r2SCAN run on Au4Mg3Ge (R-3m) finished: volume of the conventional unit cell (hexagonal axes, Z = 3) = 423.4 Å³
r2SCAN+rVV10 run on Ti4FeNi (P4/mmm) finished: volume of the conventional unit cell (Z = 1) = 84.58 Å³
r2SCAN run on Sn3Pd4Hf (R-3m) finished: volume of the unit cell (hexagonal axes) = 446.0 Å³, number of formula units Z = 3
MS2 run on La4Cu6ZnCdSn8 (I-42m) finished: unit cell volume (40 atoms) = 861.0 Å³
PBEsol run on CuMnPO5 (P-1) finished: unit-cell volume = 175.9 Å³, number of formula units Z = 2
r2SCAN run on Ti4AuAl3 (P4/mmm) finished: conventional cell volume (Z = 1) = 129.4 Å³, volume per atom = 16.17 Å³
r2SCAN run on BiTi6N (R-3m) finished: cell volume V (hexagonal axes, Z = 3) = 393.8 Å³, volume per atom = 16.41 Å³
r2SCAN run on KTiCO7P (P2_1) finished: conventional cell volume (22 atoms) = 307.1 Å³
PBEsol run on ilmenite cobalt metatitanate finished: cell volume V (hexagonal axes) = 297.4 Å³, number of atoms in the cell = 30
HSE06 run on CuPt5 (P-62m) finished: conventional cell volume = 88.64 Å³, number of atoms in the cell = 6
r2SCAN+rVV10 run on rock-salt germanium(II) sulfide (Fm-3m) finished: cell volume V = 155.0 Å³, number of formula units Z = 4, volume per atom = 19.37 Å³
PET-MAD-S 1.6+D3(BJ) (machine-learned potential) run on AgLaOSe (I4_1md) finished: unit cell volume = 320.0 Å³, number of formula units Z = 4
PBE run on zirconium oxide (P4_2/nmc) finished: cell volume (Z = 2) = 69.63 Å³
r2SCAN run on Hg8Be2Se6Te3S (C2) finished: unit-cell volume = 1128 Å³, number of formula units Z = 2, volume per atom = 28.20 Å³
r2SCAN run on Heusler MnRh2Ge finished: cell volume V = 220.2 Å³, number of atoms in the cell = 16
HSE06 run on YLa3O (Pm-3m) finished: cell volume (Z = 1) = 140.3 Å³